First-principles data

| Compound | Space group | Theory | 450 nm reflectance [%] | 550 nm reflectance [%] | 633 nm reflectance [%] | 650 nm reflectance [%] |
|---|---|---|---|---|---|---|
| Y₃Ni₂PdIn₃ | P-62m | DFT (r2SCAN) | 52 | 53 | 49 | 50 |
| LaRhIr₂Ga₄ | R-3m | DFT (r2SCAN) | 48 | 49 | 50 | 50 |
| ErNiGa₂ | Cmcm | DFT (r2SCAN) | 48 | 53 | 60 | 60 |
| SrPd₄Zn₆ | P-6m2 | DFT (r2SCAN) | 60 | 76 | 85 | 85 |
| InGa5Sn | P4/mmm | DFT (r2SCAN) | 88 | 89 | 88 | 87 |
| Sc₃Pd₂Al | P4/mmm | DFT (r2SCAN) | 38 | 49 | 53 | 54 |
| Sc2HfZrO | P4/mmm | DFT (r2SCAN) | 51 | 55 | 57 | 58 |
| PdGa₅ | I4/mcm | DFT (r2SCAN) | 73 | 73 | 71 | 71 |
| SrIr3Sn2 | P6/mmm | DFT (r2SCAN) | 45 | 62 | 61 | 59 |
| SrAgGe2 | P21/m | DFT (r2SCAN) | 49 | 44 | 40 | 40 |
| Rh4BiSb12 | Im-3 | DFT (r2SCAN) | 58 | 55 | 53 | 53 |
| MgZr₂Ni₉ | P4/mmm | DFT (r2SCAN) | 61 | 62 | 67 | 67 |
| Y₂MnPdC | P4/mmm | DFT (r2SCAN) | 40 | 40 | 50 | 51 |